Computed values

At the r2SCAN+rVV10 level, CsScInTe₃ in P2₁/m shows a states at Fermi level with spin-orbit coupling of 0.23 per eV per atom.
According to r2SCAN+rVV10, Rb3Pb2CeS6 in C2/m has a states at Fermi level with spin-orbit coupling of 0.55 per eV per atom.
According to r2SCAN, Ti₂PdAu₂ in Cmcm has a states at Fermi level with spin-orbit coupling of 0.57 per eV per atom.
At the r2SCAN level, ThNiSi in I4₁md shows a states at Fermi level with spin-orbit coupling of 0.78 per eV per atom.
At the r2SCAN+rVV10 level, CuAuTe₂ in I4̄2d shows a states at Fermi level with spin-orbit coupling of 0.66 per eV per atom.
At the r2SCAN level, PdAu5Zn4 in P4/mmm shows a states at Fermi level with spin-orbit coupling of 0.28 per eV per atom.
According to r2SCAN, FrCu₂F₆ in I4₁/amd has a states at Fermi level with spin-orbit coupling of 0.11 per eV per atom.
At the r2SCAN level, Hf₂TiNi₃PdAs₄ in Pm shows a states at Fermi level with spin-orbit coupling of 0.13 per eV per atom.
According to r2SCAN, Hf₅VRu₄ in P4/mmm has a states at Fermi level with spin-orbit coupling of 0.21 per eV per atom and a cohesive energy with spin-orbit coupling of 6.63 eV/atom.
At the r2SCAN level, SrCuSn in P6̄m2 shows a states at Fermi level with spin-orbit coupling of 0.41 per eV per atom.
At the r2SCAN level, ScZr₂Ir₃ in P3̄m1 shows a states at Fermi level with spin-orbit coupling of 0.84 per eV per atom and a cohesive energy with spin-orbit coupling of 6.65 eV/atom.
According to r2SCAN+rVV10, LaPdTe in P-6m2 has a states at Fermi level with spin-orbit coupling of 0.85 per eV per atom.